DFT-r2SCAN gives Rh2PtSn4 (No. 166) a mean atomic volume of 20 A^3/atom.
r²SCAN+SOC gives Ba8IrO2 (P-1) a density of states within about 0.4 eV of the Fermi energy of 0.843 states/eV per atom.
DFT-r2SCAN predicts that ScIr2Si2 (No. 139) has a rigidity modulus of 102 GPa, a modulus of elasticity in tension of 261 GPa, a Poisson's ratio ν of 0.28, a density of 10.3 g/cm³, a hydrostatic bulk modulus of 201 GPa and a universal anisotropy index A^U of 0.32.
B1WC gives Zn2PN3 (No. 36) ((010) biaxial strain, ε = -2%) a calculated minimum direct energy gap of 4.917 eV.
DFT-r2SCAN gives Cu2CdGeS4 (No. 121) (absolute temperature 300 K) an upper cut-off frequency enclosing 50% of the integrated spectral thermal conductivity κ(ω) of 37 cm-1 and an upper cut-off frequency enclosing 90% of the integrated spectral thermal conductivity κ(ω) of 66 cm-1.
DFT-r2SCAN gives W5MnIr6 (Immm) an EFG V_zz (Mn) of -1.28 ×10²¹ V/m², an EFG asymmetry (Mn) of 0.61, an absolute value of the nuclear quadrupole coupling constant of manganese of 10.2 MHz and a position of the highest-frequency peak in the manganese NQR spectrum of 2.89 MHz.
DFT-r2SCAN predicts that Th3Al2 (No. 127) has a C11 of 115 GPa, a C12 of 60.0 GPa, a C13 of 48.7 GPa, a C33 of 74.1 GPa, a C44 of 51.0 GPa and a C66 of 41.3 GPa.
r²SCAN+rVV10 gives Sn6As5 (No. 12) a mean Bader atomic volume of tin of 25.7 Å^3 and a mean Bader atomic volume of arsenic of 25.8 Å^3.
DFT-r2SCAN gives Ni3Bi4 (No. 12) a C46 of 6.9 GPa.
DFT-r2SCAN gives amorphous Ca0.6Ta0.4O1.6 on GaN (remark: a learned potential made the glass) an insulator density of 5.17 g/cm³ and an ε_inf (insulator) of 3.35.
DFT-HSE06 predicts that Cu(Si) in melt-quenched amorphous Si4N2O5 (remark: this method failed its lab check in oxides; a learned potential made the glass; HSE06 spreads holes too much in silica; the carrier often lies away from the defect) has a standard deviation of the thermodynamic transition level ε(0/-1) with respect to the VBM, over sites of 0.35 eV.
r²SCAN with HSE06 band edges predicts that O(i) in kyanite (Al2SiO5) (optimal growth conditions for forming the defect) has a formation energy in the +2 charge state with the Fermi level at the valence band maximum of 2.50 eV, a formation energy in the +1 charge state with the Fermi level at the valence band maximum of 2.76 eV, a formation energy in the 0 charge state with the Fermi level at the valence band maximum of 4.09 eV, a formation energy in the -1 charge state with the Fermi level at the valence band maximum of 8.17 eV and a formation energy in the -2 charge state with the Fermi level at the valence band maximum of 11.88 eV.
DFT-r2SCAN gives Sr4MgSi2N6 (No. 70) a rigidity modulus of 47.1 GPa, a modulus of elasticity in tension of 121 GPa, a Poisson's ratio ν of 0.29, a density of 4.27 g/cm³, a hydrostatic bulk modulus of 93.2 GPa and a universal anisotropy index A^U of 1.0.
DFT-HSE06 gives ordered In0.4Al0.6Sb (No. 119) a calculated minimum direct energy gap of 1.359 eV.
r²SCAN+rVV10 gives Rb3AuTe2 (R-3c) a hull distance of 0.0 meV per atom, a cohesive energy per atom of 2.87 eV atom⁻¹, a density of 4.36 g/cm³ and a formation energy per atom including spin-orbit coupling of -0.971 eV atom⁻¹.
r²SCAN+rVV10 gives CsGe2I5 (No. 12) a calculated band gap of 1.2 eV.
DFT-r2SCAN predicts that Hf5VSb2 (No. 140) has a 5d orbital population per Hf atom (occupied states) of 3.2, an occupied Hf 5d band center relative to the Fermi level of -1.86 eV, a 3d orbital population per V atom (occupied states) of 3.9, an occupied V 3d band center relative to the Fermi level of -1.34 eV, a 5s orbital population per Sb atom (occupied states) of 1.4 and an occupied Sb 5s band center relative to the Fermi level of -10.52 eV.
DFT-r2SCAN gives Nb3CoAl3Si2 (No. 189) a formation energy of -0.5 eV atom⁻¹.
PET-OMat-S (machine-learned potential) gives CrCo3S4 (P-43m) a polycrystalline longitudinal sound velocity of 4.384 km s⁻¹, a transverse sound velocity v_t of the polycrystalline aggregate of 2.262 km s⁻¹ and a Debye temperature from elastic constants of 293.2 K.
DFT-r2SCAN gives LaPd2In (Pmma) an absolute value of the nuclear quadrupole coupling constant of indium of 195 MHz and a position of the highest-frequency peak in the indium NQR spectrum of 31.6 MHz.
DFT-r2SCAN gives LaMgPd2Si2 (P-3m1) an EFG V_zz (Si) of 1.34 ×10²¹ V/m² and an EFG asymmetry (Si) of 0.00.
DFT-r2SCAN predicts that BeCdHgS3 (No. 8) has a mean atomic volume of 22 A^3/atom.
DFT-r2SCAN gives BaLaMg2Co (P4/mmm) a density of 4.42 g/cm³.
r²SCAN+U predicts that Sr4Mn3Ge3O15 (P63/m) has a lightness in the CIE L*a*b* color space of 40, a color coordinate a* of 2, a CIELAB yellow-blue coordinate b* of -5 and a CIELAB chroma C* of 5.
r²SCAN+U gives CaBiCr2O6 (No. 31) a logarithmic volume derivative of the magnetic moment of 0.66 and a hydrostatic bulk modulus of 189 GPa.
DFT-r2SCAN gives SrPd5As2 (No. 71) a 4d orbital population per Pd atom (occupied states) of 9.3, an occupied Pd 4d band center relative to the Fermi level of -3.03 eV, a 4s orbital population per As atom (occupied states) of 1.6, an occupied As 4s band center relative to the Fermi level of -11.99 eV, a 4p orbital population per As atom (occupied states) of 3.7 and an occupied As 4p band center relative to the Fermi level of -4.40 eV.
DFT-r2SCAN gives TaNb6Rh2 (No. 12) a real permittivity ε′ at 633 nm of -16 and an imaginary part of the dielectric function at 633 nm of 32.
DFT-r2SCAN predicts that Cs3TlMo2O8 (P-3m1) has a hull distance of 3 meV per atom, a cohesive energy per atom of 4.86 eV atom⁻¹, a density of 4.91 g/cm³ and a formation energy per atom including spin-orbit coupling of -2.121 eV atom⁻¹.
DFT-r2SCAN predicts that ordered Ba0.2Sr0.8Mg (No. 123) has a C11 of 26.1 GPa, a C12 of 17.0 GPa, a C13 of 15.8 GPa, a C33 of 26.2 GPa, a C44 of 19.3 GPa and a C66 of 20.9 GPa.
r²SCAN+rVV10 gives a CaTiO3(001) [Pnma]/CuGaSe2(110) [I-42d] junction a work of separation per unit area of 1.08 J/m², a shortest interfacial contact distance of 1.90 Å and an interfacial dipole energy of -1.44 eV.
DFT-r2SCAN predicts that Ca3Ac2Sb3O14 (No. 12) has a mean atomic volume of 14 A^3/atom.
DFT-r2SCAN predicts that Sr5Au2Sn (I4/mcm) has a hydrostatic bulk modulus of 30.4 GPa.